Calculated properties

When Co2Sr3O4Cl2 in I4/mmm, tetragonal is calculated with HSE, the electronic part of the relative permittivity (εel) is 3.87, the refractive index is 1.97, the Δn is 0.057, the R (below Eg) is 0.106 and the electronic polarizability is 21.0 Å³ per formula unit. When Hf6C4As in Cmcm, orthorhombic is calculated with r²SCAN, the bulk resistivity times mean free path along the axis where the product is largest is 99.3 ×10⁻¹⁶ Ω m². When CaWO4 in I41/a (at 600 K) is calculated with r²SCAN, the upper cut-off frequency enclosing 50% of the integrated spectral thermal conductivity κ(ω) is 61 cm^-1 and the upper cut-off frequency enclosing 90% of the integrated spectral thermal conductivity κ(ω) is 335 cm^-1. When WRu2Ir in Ama2 is calculated with r²SCAN, the C_abs/V of a small sphere in water (400–700 nm) is 5.9 μm²/μm³ and the C_abs/V of a small sphere in water (700–1350 nm) is 3.3 μm²/μm³.